{"formula": "Y10Al3Bi3", "sg": "No. 189", "xc": "DFT (r2SCAN)", "elastic constant (C11) [GPa]": 130, "elastic constant (C12) [GPa]": 40.3, "elastic constant (C13) [GPa]": 28.5, "elastic constant (C33) [GPa]": 101, "elastic constant (C44) [GPa]": 40.4}
{"formula": "Sr3CuO2(O2)2", "sg": "No. 14", "case": "(100) slab", "xc": "r2SCAN+U+rVV10", "surface ionization energy [eV]": 4.6}